[r2SCAN+rVV10] Sc5Ga2Sb (space group Cmcm): volume of the conventional unit cell = 685.4 Å³, number of atoms in the cell = 32
[r²SCAN] Fe2Ir (space group C2/m): conventional cell volume (12 atoms) = 156.1 Å³, volume per atom = 13.01 Å³
[HSE06] TlCsTe₂ (space group I4/mcm): unit cell volume (Z = 4) = 667.7 Å³
[r2SCAN+rVV10] Na₃TaS₄ (sodium tetrathiotantalate) (space group P4̄3m): cell volume = 320.2 Å³, number of atoms in the cell = 8, volume per atom = 40.03 Å³
[r2SCAN+D4] SbBr₄Cl (space group P1̄): cell volume V = 379.9 Å³, number of formula units Z = 2
[r2SCAN+rVV10] PdPtS₄ (space group C2/m): conventional cell volume (12 atoms) = 219.4 Å³, volume per atom = 18.29 Å³
[PET-OMat-S (machine-learned potential)] Ni₅Mn (space group Imm2) (remark: not the ground state): unit cell volume = 133.2 Å³, number of atoms in the cell = 12
[PBE] VTa₂CN₂ (space group Amm2): volume of the conventional unit cell (Z = 2) = 134.6 Å³
[EAM (force field)] PdNi₅ (space group P3̄m1): volume of the unit cell = 141.2 Å³, number of atoms in the cell = 12, volume per atom = 11.76 Å³
[r2SCAN+rVV10] Hf₂N₂Po (space group Immm): volume of the conventional unit cell = 195.9 Å³, number of atoms in the cell = 10
[LDA] GeSi3 (space group P3m1): unit cell volume = 81.22 Å³, number of atoms in the cell = 4
[r²SCAN] EuHAsO₄ (space group P2/c): cell volume = 172.9 Å³, number of formula units Z = 2
[AM05] Sn₂La (space group Fd3̄m): conventional cell volume (Z = 8) = 662.4 Å³
[r2SCAN+rVV10] CaAu2GeS4 (space group I222): cell volume V = 368.3 Å³, number of atoms in the cell = 16, volume per atom = 23.02 Å³
[PET-MAD-S 1.6+D3(BJ) (machine-learned potential)] Fr3LuF6 (space group I4/m): unit cell volume = 494.7 Å³, number of formula units Z = 2, volume per atom = 24.74 Å³
[r²SCAN] SiS₂ (silicon disulfide) (space group C222₁): unit cell volume = 576.4 Å³, number of atoms in the cell = 24, volume per atom = 24.02 Å³
[PBEsol] Sr₂NCl (strontium nitride chloride) (space group R3̄m): unit cell volume (hexagonal axes, 12 atoms) = 268.2 Å³
[vdW-DF3-opt1] Hg₃PbSeTe₃ (space group R3m): volume of the conventional unit cell (hexagonal axes, Z = 3) = 868.3 Å³, volume per atom = 36.18 Å³
[r²SCAN] CrN (space group Immm): unit-cell volume (Z = 2) = 35.52 Å³
[PBEsol] TiRu2Ge (space group Fm-3m): cell volume V (Z = 4) = 217.4 Å³
[Tersoff (force field)] Ge (germanium): volume of the unit cell (8 atoms) = 181.0 Å³
[r²SCAN] Fe₁₅W₂Th₂ (space group R3̄m): volume of the unit cell (hexagonal axes, 57 atoms) = 821.4 Å³
[r2SCAN+rVV10] C₁₀H₁₂S₃ (space group C2/m): unit-cell volume = 1005 Å³, number of atoms in the cell = 100
[r²SCAN] RuGe₂ (space group C2/m): cell volume = 186.8 Å³, number of formula units Z = 4, volume per atom = 15.56 Å³